r2SCAN meta-GGA predicts that Li3GaGeO5 in Pna21 has a spontaneous polarisation of 84.5 μC/cm², a switching barrier upper bound of 59.5 meV/atom, a polar well depth upper bound of 59.5 meV/atom, an ideal switching field upper bound of 27.9 MV/cm and a non-polar reference's energy above the crystal of 59.5 meV/atom.